Calculated properties

When orthorhombic BaMgO₇Te₂ (space group Ama2) is calculated with r2SCAN meta-GGA, the mean phonon frequency ⟨ω⟩ for Ba atoms is 96 cm-1, the mean phonon frequency ⟨ω⟩ for Mg atoms is 336 cm-1, the mean phonon frequency ⟨ω⟩ for Te atoms is 217 cm-1 and the mean phonon frequency ⟨ω⟩ for O atoms is 438 cm-1.
When orthorhombic CaSnSr (space group Pnma) is calculated with r2SCAN meta-GGA, the mean phonon frequency ⟨ω⟩ for Sr atoms is 88 cm-1, the mean phonon frequency ⟨ω⟩ for Ca atoms is 159 cm-1 and the mean phonon frequency ⟨ω⟩ for Sn atoms is 91 cm-1.
We ran r2SCAN+U on tetragonal NiO₆Sr₂Te (space group I4/m) and found that its mean phonon frequency ⟨ω⟩ for Sr atoms is 134 cm-1, its mean phonon frequency ⟨ω⟩ for Ni atoms is 213 cm-1, its mean phonon frequency ⟨ω⟩ for Te atoms is 269 cm-1 and its mean phonon frequency ⟨ω⟩ for O atoms is 412 cm-1.
When orthorhombic Br₃CaK (space group Pnma) is calculated with r2SCAN+rVV10, the mean phonon frequency ⟨ω⟩ for K atoms is 101 cm-1, the mean phonon frequency ⟨ω⟩ for Ca atoms is 180 cm-1 and the mean phonon frequency ⟨ω⟩ for Br atoms is 86 cm-1.
We ran r2SCAN+rVV10 on monoclinic Se₃Sn (space group P2₁/m) and found that its average phonon frequency is 114 cm-1, its first-moment Debye temperature is 218 K, its width of the largest phonon bandgap is 154 cm-1, its zero-point vibrational energy is 21.1 meV per atom and its constant-volume specific heat capacity at 298 K is 0.271 J/(g K).
We ran r2SCAN meta-GGA on hexagonal AgLaO₂ (space group P6₃/mmc) and found that its mean phonon frequency ⟨ω⟩ for Ag atoms is 102 cm-1, its mean phonon frequency ⟨ω⟩ for La atoms is 130 cm-1 and its mean phonon frequency ⟨ω⟩ for O atoms is 370 cm-1.
When monoclinic AsLa₃O₃ (space group C2/m) is calculated with r2SCAN meta-GGA, the mean phonon frequency ⟨ω⟩ for La atoms is 126 cm-1, the mean phonon frequency ⟨ω⟩ for As atoms is 118 cm-1 and the mean phonon frequency ⟨ω⟩ for O atoms is 333 cm-1.
When ferroelectric CsH₂O₄P is calculated with r2SCAN meta-GGA, the mean phonon frequency ⟨ω⟩ for Cs atoms is 57 cm-1, the mean phonon frequency ⟨ω⟩ for H atoms is 1584 cm-1, the mean phonon frequency ⟨ω⟩ for P atoms is 625 cm-1 and the mean phonon frequency ⟨ω⟩ for O atoms is 480 cm-1.
We ran r2SCAN meta-GGA on rhombohedral C₃Lu₂N₆ (space group R3̄c) and found that its mean phonon frequency ⟨ω⟩ for Lu atoms is 125 cm-1, its mean phonon frequency ⟨ω⟩ for C atoms is 870 cm-1 and its mean phonon frequency ⟨ω⟩ for N atoms is 588 cm-1.
We ran r2SCAN+rVV10 on CrPSe3S (space group C2/m) and found that its mean phonon frequency ⟨ω⟩ for Cr atoms is 226 cm-1, its mean phonon frequency ⟨ω⟩ for P atoms is 371 cm-1, its mean phonon frequency ⟨ω⟩ for Se atoms is 148 cm-1 and its mean phonon frequency ⟨ω⟩ for S atoms is 253 cm-1.
When tetragonal CaO₄W (space group I4₁/a) is calculated with r2SCAN meta-GGA, the mean phonon frequency ⟨ω⟩ for Ca atoms is 204 cm-1, the mean phonon frequency ⟨ω⟩ for W atoms is 192 cm-1 and the mean phonon frequency ⟨ω⟩ for O atoms is 464 cm-1.
We ran r2SCAN meta-GGA on tetragonal Au₂BaO₈Sr₄ (space group I4/mmm) and found that its mean phonon frequency ⟨ω⟩ for Ba atoms is 108 cm-1, its mean phonon frequency ⟨ω⟩ for Sr atoms is 135 cm-1, its mean phonon frequency ⟨ω⟩ for Au atoms is 148 cm-1 and its mean phonon frequency ⟨ω⟩ for O atoms is 375 cm-1.